Computed values

r2SCAN predicts that yuanjiangite (AuSn) has a color coordinate L* of 91, a redness (a*) of 0.00, a b* (CIELAB color) of 4 and a chroma C* of 4.

PET-MAD-S 1.6 (machine-learned potential) gives K2CdSnS4 [#121] (remark: without LO-TO splitting) a maximum zone-center phonon frequency (no LO-TO splitting) of 348 cm⁻¹.